Nb2Ru (P-3m1, no. 164); r²SCAN; volume 16.4 Å³/atom
Y3Ni2O6 (I4/mmm, no. 139); GGA-PBEsol; volume 11.6 Å³/atom
AuSn2In (P4/mmm, no. 123); PET-MAD-S 1.6 (machine-learned potential); lowest optical phonon at the zone centre (negative if imaginary) -31.18 cm⁻¹
(010)-oriented YInSe3 surface (P2_1/m, no. 11), film thickness 4.1 Å; HSE; surface ionization energy 6.34 eV